Calculated properties

r2SCAN+U gives CoSb$_3$(PO$_4$)$_6$ (P1) a sizes of spin moments (with spin-orbit coupling, Co) of 3.14 μB and a net spin moment (with spin-orbit coupling) of 4.00 μB per formula unit.

r2SCAN+rVV10 predicts that Cs3Sc2PuS6 (C2/m) has a sizes of spin moments (with spin-orbit coupling, Pu) of 4.51 μB.

r2SCAN meta-GGA predicts that Ba$_2$IrO$_6$ (P6$_3$mc) has a sizes of spin moments (with spin-orbit coupling, Ir) of 0.32 μB and a net spin moment (with spin-orbit coupling) of 0.91 μB per formula unit.

r2SCAN meta-GGA predicts that LiIrTeO$_6$ (P$\bar{3}$1c) has a sizes of spin moments (with spin-orbit coupling, Ir) of 0.70 μB.

r2SCAN+U gives La3WO7 (P21/m) a sizes of spin moments (with spin-orbit coupling, W) of 0.40 μB.

r2SCAN+rVV10 gives Rb2Np2SnSe6 (C2/m) a sizes of spin moments (with spin-orbit coupling, Np) of 2.90 μB.

r2SCAN meta-GGA gives Sc5Co2PtIn2 (P4/mbm) a sizes of spin moments (with spin-orbit coupling, Co) of 0.77 μB and a net spin moment (with spin-orbit coupling) of 0.73 μB per formula unit.

r2SCAN+rVV10 predicts that YPuNBr$_3$ (C2/m) has a sizes of spin moments (with spin-orbit coupling, Pu) of 4.16 μB.

r2SCAN meta-GGA gives MnNi$_3$Pt$_4$ (Pmma) a sizes of spin moments (with spin-orbit coupling, Mn) of 3.87 μB, a sizes of spin moments (with spin-orbit coupling, Ni) of 0.97 μB, a sizes of spin moments (with spin-orbit coupling, Pt) of 0.33 μB and a net spin moment (with spin-orbit coupling) of 7.91 μB per formula unit.

r2SCAN+U gives YBi$_2$MnO$_6$ (P1) a sizes of spin moments (with spin-orbit coupling, Mn) of 3.34 μB and a net spin moment (with spin-orbit coupling) of 4.00 μB per formula unit.

r2SCAN meta-GGA predicts that CoRuSn$_4$ (I422) has a sizes of spin moments (with spin-orbit coupling, Co) of 1.36 μB and a sizes of spin moments (with spin-orbit coupling, Ru) of 0.17 μB.

r2SCAN+U predicts that Ba$_3$Fe$_2$SnO$_9$ (P$\bar{3}$m1) has a sizes of spin moments (with spin-orbit coupling, Fe) of 3.61 μB and a net spin moment (with spin-orbit coupling) of 8.15 μB per formula unit.

r2SCAN+rVV10 predicts that Cs$_2$ReI$_4$Br$_2$ (C2/m) has a sizes of spin moments (with spin-orbit coupling, Re) of 1.89 μB.

r2SCAN meta-GGA predicts that MnPt$_3$O$_6$ (Cmmm) has a sizes of spin moments (with spin-orbit coupling, Mn) of 4.22 μB.

r2SCAN+rVV10 gives Nb$_3$AtBr$_7$ (P3m1) a sizes of spin moments (with spin-orbit coupling, Nb) of 0.18 μB.

r2SCAN meta-GGA gives Ca2FePt3Ge4 (P-4m2) a sizes of spin moments (with spin-orbit coupling, Fe) of 2.84 μB.

r2SCAN+rVV10 predicts that MnSb2N4H8S4 (C2/c) has a sizes of spin moments (with spin-orbit coupling, Mn) of 4.21 μB.

r2SCAN+U predicts that TlNpTaO6 (Imma) has a sizes of spin moments (with spin-orbit coupling, Np) of 0.97 μB.

r2SCAN+U predicts that TlMnNpCl$_6$ (P$\bar{3}$1c) has a sizes of spin moments (with spin-orbit coupling, Mn) of 4.51 μB and a sizes of spin moments (with spin-orbit coupling, Np) of 3.57 μB.

r2SCAN+U predicts that Na$_2$TlCrF$_8$ (Cmmm) has a sizes of spin moments (with spin-orbit coupling, Cr) of 2.37 μB.

r2SCAN meta-GGA gives Y2Ni2Pt5Zn (P4/mbm) a sizes of spin moments (with spin-orbit coupling, Ni) of 0.29 μB and a net spin moment (with spin-orbit coupling) of 0.72 μB per formula unit.

r2SCAN meta-GGA predicts that TiCoIr$_2$ (P4/mmm) has a sizes of spin moments (with spin-orbit coupling, Co) of 1.56 μB.

r2SCAN+rVV10 gives K$_3$NpCl$_6$ (P2$_1$/c) a sizes of spin moments (with spin-orbit coupling, Np) of 3.56 μB and a net spin moment (with spin-orbit coupling) of 3.88 μB per formula unit.

r2SCAN+U predicts that Co$_7$(TeO$_3$)$_4$Br$_6$ (C2/c) has a sizes of spin moments (with spin-orbit coupling, Co) of 2.54 μB and a net spin moment (with spin-orbit coupling) of 3.00 μB per formula unit.

r2SCAN meta-GGA gives MoCrIr$_6$ (P4/mmm) a sizes of spin moments (with spin-orbit coupling, Mo) of 0.31 μB, a sizes of spin moments (with spin-orbit coupling, Cr) of 2.64 μB and a net spin moment (with spin-orbit coupling) of 2.26 μB per formula unit.

r2SCAN meta-GGA predicts that Sc$_5$Co$_4$Pt (P4/mmm) has a sizes of spin moments (with spin-orbit coupling, Co) of 1.22 μB and a net spin moment (with spin-orbit coupling) of 1.34 μB per formula unit.

r2SCAN meta-GGA gives Hf$_2$Cr$_4$Si$_5$ (Ibam) a sizes of spin moments (with spin-orbit coupling, Cr) of 1.61 μB.

r2SCAN+rVV10 gives BaMg$_2$MnTe$_4$ (Cmcm) a sizes of spin moments (with spin-orbit coupling, Mn) of 4.19 μB.

r2SCAN meta-GGA predicts that KRhU$_2$S$_4$ (Cmcm) has a sizes of spin moments (with spin-orbit coupling, Rh) of 0.13 μB, a sizes of spin moments (with spin-orbit coupling, U) of 1.99 μB and a net spin moment (with spin-orbit coupling) of 4.40 μB per formula unit.

r2SCAN+U predicts that Rb2NpPuO6 (Fm-3m) has a sizes of spin moments (with spin-orbit coupling, Np) of 1.03 μB and a sizes of spin moments (with spin-orbit coupling, Pu) of 3.34 μB.

r2SCAN+rVV10 predicts that KPuS2 (R-3m) has a sizes of spin moments (with spin-orbit coupling, Pu) of 4.56 μB and a net spin moment (with spin-orbit coupling) of 4.85 μB per formula unit.

r2SCAN meta-GGA predicts that TiTa$_3$Nb$_4$ (P4/mmm) has a sizes of spin moments (with spin-orbit coupling, Ti) of 0.57 μB and a net spin moment (with spin-orbit coupling) of 1.16 μB per formula unit.